DFT results

We ran HSE06 on InBaLiCl<sub>6</sub> (P312, #149) and found that its length of lattice vector a is 6.656 Å and its c lattice constant is 6.651 Å.
When Sc2PdSn2 (C2/m) is calculated with r2SCAN, the magnetization M is 0.05 μB per atom.
We ran r²SCAN+rVV10 on AlGeTe<sub>3</sub> (P-31m, #162) (at 600 K) and found that its lattice thermal conductivity κ<sub>L</sub> is 1.8 W/m·K, its lattice thermal conductivity κ<sub>pure</sub> of isotopically pure material is 1.8 W/m·K, its phonon thermal conductivity κ<sub>ph</sub> in grains of size 100 nm is 1.4 W/m·K, its phononic thermal diffusivity is 1.3 mm²/s, its ρc_v is 1.37 MJ/(m³ K) and its heat-capacity-weighted anharmonic linewidth-to-frequency ratio in percent is 5.8.
When rhombohedral Ca3SiO5 (R3m) (at 600 K) is calculated with r2SCAN, the lattice thermal conductivity along the a axis is 1.8 W/m·K, the lattice thermal conductivity κ<sub>l</sub> in the b direction is 1.8 W/m·K and the lattice thermal conductivity κ<sub>l</sub> in the c direction is 1.6 W/m·K.
We ran r2SCAN on RuMgSi (P4/nmm, #129) and found that its electronic DOS at the Fermi energy is 0.39 per eV per atom.
We ran r2SCAN on Ni<sub>9</sub>Mg<sub>2</sub>La (R-3m, #166) and found that its zz component of the La electric-field-gradient tensor in its principal axis system is 1.62 ×10²¹ V/m², its asymmetry parameter of the electric field gradient at La is 0.00, its absolute value of the nuclear quadrupole coupling constant of lanthanum is 8.09 MHz, its maximum lanthanum nuclear quadrupole resonance (NQR) frequency is 1.73 MHz, its zz component of the Mg electric-field-gradient tensor in its principal axis system is 0.07 ×10²¹ V/m² and its asymmetry parameter of the electric field gradient at Mg is 0.00.
When Sn<sub>2</sub>PtHf<sub>6</sub> (P-62m, #189) is calculated with r2SCAN, the total DOS at the Fermi energy calculated with SOC is 0.60 per eV per atom.
We ran HSE06 on InLaO (P4/nmm, #129) and found that its theoretical band gap E<sub>g</sub> is 0.00 eV.
When CuGeSiP3 (Cm) is calculated with r²SCAN + spin-orbit coupling (remark: The undoped crystal's own electrons and holes change the coefficient by 10 μV/K or more up to 10²⁰ per cm³ at 300 K, up to 10²⁰ at 600 K and up to 10²⁰ at 900 K, and the second set's often at heavier doping and lower temperature too. Those values, of which some even have their sign reversed, hang on the overlap, and on giving electrons and holes the same relaxation time. r2SCAN can close a real gap. HSE06 gives these bands a gap of 0.37 eV), the intrinsic conductivity per unit relaxation time (σ/τ) along the best-conducting principal axis at T = 300 K is 13 ×10¹⁸ per Ω m s, the intrinsic conductivity per unit relaxation time (σ/τ) along the best-conducting principal axis at T = 600 K is 26 ×10¹⁸ per Ω m s, the intrinsic conductivity per unit relaxation time (σ/τ) along the best-conducting principal axis at T = 900 K is 40 ×10¹⁸ per Ω m s, the undoped electrical conductivity over relaxation time along the second principal axis at 300 K is 3.2 ×10¹⁸ per Ω m s, the undoped electrical conductivity over relaxation time along the second principal axis at 600 K is 5.7 ×10¹⁸ per Ω m s and the undoped electrical conductivity over relaxation time along the second principal axis at 900 K is 9.2 ×10¹⁸ per Ω m s.
When electrons in Ag3AsO4 (R3c) is calculated with HSE06 + spin-orbit coupling, the Seebeck coefficient S at T = 600 K and doping concentration 1e+18 cm⁻³ is -454 μV K⁻¹, the Seebeck coefficient S at T = 600 K and doping concentration 1e+19 cm⁻³ is -260 μV K⁻¹ and the Seebeck coefficient S at T = 600 K and doping concentration 1e+20 cm⁻³ is -97 μV K⁻¹.
We ran HSE06+BSE on NbHf<sub>2</sub>AlO<sub>8</sub> (I-4m2, #119) (-2.4% biaxial strain in the (001) plane, other dimensions held) and found that its reflectivity at 589 nm is 13.79 % and its index of refraction at 589 nm is 2.181.
We ran r2SCAN on TiMnCuS<sub>4</sub> (Imma, #74) and found that its magnetization M is 0.57 μB per atom.
When Ti3MnCu2Al3 (P-62m) is calculated with r2SCAN, the electronic DOS at the Fermi energy is 0.64 per eV per atom.
When Zn<sub>3</sub>MgSe<sub>2</sub>Te<sub>2</sub> (P3m1, #156) (at 4 GPa) is calculated with HSE06, the volume strain ε<sub>V</sub> is -6.772 %.
We ran HSE06 on K2CrU2Se6 (C2/m) and found that its theoretical band gap E<sub>g</sub> is 0.39 eV.
When AlPd<sub>2</sub>Zr<sub>2</sub>Sb (I-42d, #122) is calculated with HSE06, the theoretical minimum direct energy gap is 0.81 eV, the theoretical band-gap energy (incl. SOC) is 0.78 eV and the theoretical minimum direct band gap with spin-orbit coupling is 0.78 eV.
We ran r²SCAN + spin-orbit coupling on p-type conduction in CuBaAs (P6<sub>3</sub>/mmc, #194) (remark: The undoped crystal's own electrons and holes change the coefficient by 10 μV/K or more up to 10²⁰ per cm³ at 300 K, up to 10²⁰ at 600 K and up to 10²⁰ at 900 K, and the second set's often at heavier doping and lower temperature too. Those values, of which some even have their sign reversed, hang on the overlap, and on giving electrons and holes the same relaxation time. r2SCAN can close a real gap. HSE06 gives these bands a gap of 0.10 eV) and found that its Seebeck coefficient S at T = 900 K and doping concentration 1e+19 cm⁻³ is 10 μV K⁻¹, its Seebeck coefficient S at T = 900 K and doping concentration 1e+20 cm⁻³ is 31 μV K⁻¹ and its Seebeck coefficient S at T = 900 K and doping concentration 1e+21 cm⁻³ is 69 μV K⁻¹.
When ordered Sc<sub>0.75</sub>Ga<sub>0.25</sub>N (Cmmm, #65) is calculated with PBEsol, the mean atomic volume is 10.8 Å^3/atom.
We ran HSE06 on Re<sub>2</sub>CeBa<sub>3</sub>N<sub>8</sub> (P-3m1, #164) and found that its theoretical minimum direct energy gap is 2.41 eV, its theoretical band-gap energy (incl. SOC) is 2.21 eV and its theoretical minimum direct band gap with spin-orbit coupling is 2.29 eV.
When MgZnCuInS4 (I-4) (+4.5% shear strain between [001] and [110]) is calculated with MACE-MPA-0 (machine-learned potential), the strain energy is 4.933 meV/atom and the τ<sub>shear</sub> is 1.609 GPa.
We ran HSE06 on ZnPd<sub>2</sub>Ti (P4/mmm, #123) and found that its electronic DOS in a window of about ±0.2 eV centered on the Fermi energy is 0.573 states/eV per atom and its mean magnitude of the group velocity on the Fermi surface is 4.333 10⁵ m/s.
When huntite-type LaFe<sub>3</sub>B<sub>4</sub>O<sub>12</sub> is calculated with r²SCAN+U, the theoretical band gap E<sub>g</sub> is 2.61 eV.
We ran r2SCAN on Sr2AuNpS5 (Cmc21) and found that its theoretical band gap E<sub>g</sub> is 0.00 eV.
When γ-CuI is calculated with a fit to the RPA's screening (on r²SCAN's bands), the inverse screening length is 1.24 Å⁻¹.